First-principles data

According to PBEsol with the coupling to phonons, the La-Ag-In compound LaAgIn5 [P4/mmm] has a Sommerfeld coefficient of 10.94 mJ/(mol K²).